Task: estimate the r2SCAN result for glassy Zr₅₀N₃₁Al₁₉ (remark: a learned potential made the glass).
Answer: Fermi-level density of states 0.42 per eV per atom and bare band specific-heat coefficient γ_b 1.19 ×10⁻⁴ k_B/K per atom

Task: estimate the r2SCAN result for Ca₂H₃Br (space group P3̄m1).
Answer: entropy of lattice vibrations at 50 K 12.0 J/(mol K), entropy of lattice vibrations at 100 K 40.2 J/(mol K), entropy of lattice vibrations at 200 K 85.8 J/(mol K), entropy of lattice vibrations at 298 K 120.0 J/(mol K), entropy of lattice vibrations at 600 K 197.4 J/(mol K) and entropy of lattice vibrations at 1000 K 265.2 J/(mol K)

Task: estimate the PBEsol+DMFT result for the (001) surface of VP4 (space group C2/m) (14.6 Å film).
Answer: Sommerfeld constant 5.250 mJ/(mol K²)

Q: What does r2SCAN give for La₆Pd₅Ag (space group Immm)?
A: The convex hull distance ΔE_hull is 69 meV/atom, the cohesive energy per atom is 4.59 eV per atom, the DOS(E_F) is 0.85 per eV per atom, the γ_bare is 24.0 mJ/(mol K²) and the ρ_calc is 8.12 g/cm^3.

Task: estimate the r2SCAN result for Y₂Ti₂O₅S₂ (space group I4/mmm).
Answer: C_v(50 K) 29 J/(mol K), C_v(100 K) 96 J/(mol K), C_v(200 K) 183 J/(mol K), C_v(298 K) 222 J/(mol K), C_v(600 K) 258 J/(mol K) and C_v(1000 K) 268 J/(mol K)

Q: What does r2SCAN give for Li₂PtP₂ (space group P4/mbm)?
A: The convex hull distance ΔE_hull is 58 meV/atom, the cohesive energy per atom is 3.92 eV per atom, the DOS(E_F) is 0.25 per eV per atom, the γ_bare is 2.90 mJ/(mol K²), the ρ_calc is 6.02 g/cm^3 and the ΔH_f (incl. SOC) is -0.794 eV per atom.

Q: What does r2SCAN+rVV10 give for Ba₅IrBi₂ (space group Pnma)?
A: The convex hull distance ΔE_hull is 0.0 meV/atom, the cohesive energy per atom is 3.84 eV per atom, the DOS(E_F) is 0.20 per eV per atom, the γ_bare is 3.76 mJ/(mol K²), the ρ_calc is 6.86 g/cm^3 and the ΔH_f (incl. SOC) is -0.840 eV per atom.

Q: What does r2SCAN give for CaBiSbO6 (space group P-31c)?
A: The entropy of lattice vibrations at 50 K is 13.5 J/(mol K), the entropy of lattice vibrations at 100 K is 45.9 J/(mol K), the entropy of lattice vibrations at 200 K is 116.1 J/(mol K), the entropy of lattice vibrations at 298 K is 177.3 J/(mol K), the entropy of lattice vibrations at 600 K is 311.4 J/(mol K) and the entropy of lattice vibrations at 1000 K is 421.2 J/(mol K).